r²SCAN+rVV10 run on KTbS₂ (R-3m), electron self-trapping (remark: no self-trapped carrier was found) finished: trapping energy = 0.00 eV